Simulation summary

Crystal  Symmetry  System  Method  Remark  Result
CaLaPd2Ge4 (calcium lanthanum palladium germanide)  Amm2  -  r2SCAN meta-GGA  -  real part of the dielectric function at 633 nm -0.37; imaginary dielectric function ε_2(633 nm) 13
Li2NiCoF6 (lithium nickel cobalt fluoride)  R3  -  r²SCAN+U  -  magnetization M 0.10 μB/atom
CaZrSi2O7  C2  -  r2SCAN meta-GGA  signs depend on the cell's orientation  Pockels coefficient r12 -0.21 pm/V; Pockels coefficient r61 0.13 pm/V
TmMoO4F  C2/m  antisite molybdenum on the thulium sublattice, at the allowed chemical potentials that minimize its formation energy  r²SCAN with HSE06 band edges  further charges may be stable  defect formation energy at mid-gap 1.22 eV
U2Ti3Si4  P21/c  -  r2SCAN meta-GGA  -  bulk resistivity times mean free path along the axis where the product is largest 40.9 ×10⁻¹⁶ Ω m²; spin polarization of the current 9 %
ThSbTe  P4/nmm  -  r²SCAN+rVV10  -  shear elastic modulus 35.9 GPa; Young's modulus of elasticity 93.1 GPa; Poisson ratio 0.30; volumetric mass density 8.94 g/cc; incompressibility K 76.0 GPa; universal elastic anisotropy (A_U) 0.45
amorphous Si0.85Ca0.15O0.705N0.763  -  -  r²SCAN+rVV10  a learned potential made the glass; this method failed its lab check; its conductivities tend to be low  k_AF (T = 600 K) 1.32 W m-1 K-1
TiSi2 on Si(001), with segregated As  -  -  r2SCAN meta-GGA  -  areal energy density of the interface 1.48 J m-2
LaPtO3 (lanthanum platinum oxide)  Pbcm  -  r2SCAN meta-GGA  -  Bader partial charge averaged over La sites 2.20 e; Bader partial charge averaged over Pt sites 1.12 e; Bader partial charge averaged over O sites -1.11 e
dimanganese boride (Mn2B)  I4/mcm  cell parameters taken from Co2B  LDA+SOC  -  density of states N(E) averaged over approximately E_F ± 0.2 eV 1.020 states/eV per atom
Rb4In2S5 (rubidium indium sulfide)  P-1  -  r²SCAN+rVV10  -  m_e* 0.35 m_e
3C-silicon carbide  -  nickel substitutional on silicon  HSE06 hybrid DFT  -  luminescence band width at 300 K for capture of an electron by the defect with charge 0 0.37 eV
NbB2 on CdS(0001)  -  -  r²SCAN with HSE06 band edges  this method failed a lab check: a barrier's change between two contacts on one III–V crystal; this method failed a lab check: a barrier's change between two nitrides or other such compounds on Si or Ge  Schottky barrier to the conduction band -0.09 eV; Schottky barrier to the valence band 2.26 eV
C16H18ClN3O  P-1  -  r²SCAN+rVV10  -  n(C 2p) per atom summed over filled states 2.8; centre of gravity of the occupied C 2p states with respect to the top of the valence band -5.31 eV; n(H 1s) per atom summed over filled states 0.7; centre of gravity of the occupied H 1s states with respect to the top of the valence band -5.82 eV; n(O 2p) per atom summed over filled states 4.7; centre of gravity of the occupied O 2p states with respect to the top of the valence band -3.76 eV
Y4GaTe2Se  P2/m  -  r²SCAN+rVV10  -  real part of the dielectric function at 633 nm 2.2; imaginary dielectric function ε_2(633 nm) 7.8
AgZn2InS4 (silver zinc indium sulfide)  I-42m  aluminum substitutional on zinc  DD-RSH-CAM  -  transition level ε(+1/0) measured from the VBM 2.72 eV; donor ionization energy (+1/0) 0.03 eV